{"compound": "In₂Li₂GeSe₆", "space_group": "No. 9", "method": "r²SCAN0", "unit cell volume [Å³]": 1153, "number of formula units Z": 4}
{"compound": "Ir₄TmB₄", "space_group": "No. 137", "method": "DFT (PBE)", "cell volume V (18 atoms) [Å³]": 215.6, "volume per atom [Å³]": 11.98}
{"compound": "WSn₄Ti₁₅O₄₀", "space_group": "No. 2", "method": "DFT (r2SCAN)", "cell volume V [Å³]": 649.8, "number of atoms in the cell": 60}
{"compound": "Hf7TiO16", "space_group": "P1", "method": "hybrid DFT (HSE06)", "conventional cell volume [Å³]": 265.2, "number of formula units Z": 1}
{"compound": "RhFeLaSi₂", "space_group": "No. 129", "method": "DFT (r2SCAN)", "unit-cell volume [Å³]": 173.7, "number of atoms in the cell": 10, "volume per atom [Å³]": 17.37}
{"compound": "Ni₄ZrAs₂", "space_group": "No. 136", "method": "DFT (PBEsol)", "volume of the unit cell (Z = 2) [Å³]": 181.4}
{"compound": "SrHfFe2Ga10", "space_group": "Pmmm", "method": "MACE-MPA-0 (machine-learned potential)", "conventional cell volume (14 atoms) [Å³]": 244.7, "volume per atom [Å³]": 17.48}
{"compound": "YNaGeO₄", "space_group": "No. 62", "method": "DFT (r2SCAN)", "conventional cell volume (Z = 4) [Å³]": 387.0}
{"compound": "In5P3As2", "space_group": "R3m", "method": "DFT (PBEsol)", "cell volume V (hexagonal axes, 30 atoms) [Å³]": 793.4, "volume per atom [Å³]": 26.45}
{"compound": "L12 Fe3Ni", "space_group": "Pm-3m", "method": "revTPSS", "volume of the conventional unit cell (4 atoms) [Å³]": 44.36}
{"compound": "InAuPd₂", "space_group": "No. 225", "method": "PET-MAD-S 1.6 (machine-learned potential)", "unit cell volume (Z = 4) [Å³]": 267.9, "volume per atom [Å³]": 16.74}
{"compound": "Hf₄Te₉", "space_group": "No. 164", "method": "r²SCAN+rVV10", "conventional cell volume [Å³]": 809.1, "number of formula units Z": 2}
{"compound": "Ge₂SeS₃", "space_group": "No. 137", "method": "r²SCAN+rVV10", "volume of the conventional unit cell [Å³]": 572.6, "number of formula units Z": 4}
{"compound": "Al₂Sr", "space_group": "No. 74", "method": "DFT (r2SCAN)", "volume of the unit cell [Å³]": 301.1, "number of formula units Z": 4}
{"compound": "Nb₃TiBiNa₂O₄F₁₆", "space_group": "No. 1", "method": "r²SCANh", "conventional cell volume [Å³]": 416.9, "number of formula units Z": 1}
{"compound": "In", "space_group": "Im-3m", "method": "DFT (PBE)", "unit cell volume (2 atoms) [Å³]": 55.36}